First-principles data

MnFeGe2 (space group P4/mmm) | OFR2 (remark: doubtful; other calculations of this phase find no net moment) | net magnetic moment: 0.78 μB/formula unit
HfTa<sub>4</sub>Mo<sub>5</sub> (space group #123) | r²SCAN | net magnetic moment: 0.00 μB/formula unit
Pt5Ni4Au (space group P4/mmm) | LDA (remark: another spin order may be lower) | net magnetic moment: 1.68 μB/formula unit
CoNi<sub>3</sub>Cu<sub>2</sub> (space group #156) | r²SCAN (remark: another spin order may be lower) | net magnetic moment: 3.83 μB/formula unit
CoNb2O6 (space group Pbcn) | r2SCAN+D4 | net magnetic moment: 3.00 μB/formula unit
CuRuO<sub>4</sub> (space group #65) | HSE06 | net magnetic moment: 0.00 μB/formula unit
La8Sb3P3 (space group C2) | r2SCAN+rVV10 | net magnetic moment: 0.60 μB/formula unit
Sc<sub>15</sub>Ru<sub>8</sub>Pt<sub>8</sub>Si (space group #216) | r²SCAN | net magnetic moment: 0.00 μB/formula unit
MgAg<sub>2</sub>MoSe<sub>4</sub> (space group #82) | AM05 (remark: not the ground state) | net magnetic moment: 1.87 μB/formula unit
ScMn<sub>2</sub> (space group #227) | r²SCAN | net magnetic moment: 0.00 μB/formula unit
CsNi3ScHf2Te6 (space group P31m) | r²SCAN | net magnetic moment: 0.00 μB/formula unit
GeO2 (space group P-6m2) | HSE06 | net magnetic moment: 0.00 μB/formula unit
VTcB<sub>2</sub> (space group #109) | r²SCAN | net magnetic moment: 0.00 μB/formula unit
RuNi<sub>2</sub>Ga (space group #225) | PBEsol (remark: another spin order may be lower) | net magnetic moment: 1.19 μB/formula unit
Y2AlSi2 (space group P4/mbm) | r²SCAN | net magnetic moment: 0.00 μB/formula unit
Zr2GaN (space group P63/mmc) | PBEsol | net magnetic moment: 0.00 μB/formula unit
GaAsTe (space group #62) | vdW-DF3-opt2 | net magnetic moment: 0.00 μB/formula unit
CoFeTe3O8 (space group C2, No. 5) | PBE+U | net magnetic moment: 0.00 μB/formula unit
Na5LiB6O12 (space group P1) | r²SCAN | net magnetic moment: 0.00 μB/formula unit
La2MnPd9 (space group P4/mmm) | r²SCAN (remark: the magnetic order is undecided) | net magnetic moment: 0.00 μB/formula unit
InAl4N5 (space group Cmc21) | HSE06 | net magnetic moment: 0.00 μB/formula unit
CrFeAl<sub>4</sub> (space group #1) | r²SCAN | net magnetic moment: 0.00 μB/formula unit
Cs<sub>4</sub>SeS<sub>3</sub> (space group #25) | r²SCAN | net magnetic moment: 0.00 μB/formula unit
Ca<sub>5</sub>La (space group #187) | r²SCAN | net magnetic moment: 0.00 μB/formula unit
Hf2WVO8 (space group Cmmm) | r²SCAN (remark: another spin order may be lower) | net magnetic moment: 3.0 μB/formula unit
Mg8Hg7ZnO16 (space group C2/m) | B3LYP | net magnetic moment: 0.00 μB/formula unit
Ca<sub>5</sub>Co<sub>2</sub>Sc<sub>2</sub>O<sub>12</sub> (space group #5) | r2SCAN+U | net magnetic moment: 0.00 μB/formula unit
BaSrHf2O6 (space group Imm2) | r2SCAN+rVV10 | net magnetic moment: 0.00 μB/formula unit
NiFe<sub>7</sub>N<sub>2</sub> (space group #123) | vdW-DF-cx (remark: another spin order may be lower) | net magnetic moment: 17.69 μB/formula unit
Mn<sub>2</sub>FeRh<sub>9</sub> (space group #123) | r²SCAN | net magnetic moment: 0.00 μB/formula unit
Cs<sub>3</sub>LiGe<sub>9</sub> (space group #75) | r²SCAN | net magnetic moment: 0.00 μB/formula unit
YC (space group #12) | r2SCAN+rVV10 | net magnetic moment: 0.21 μB/formula unit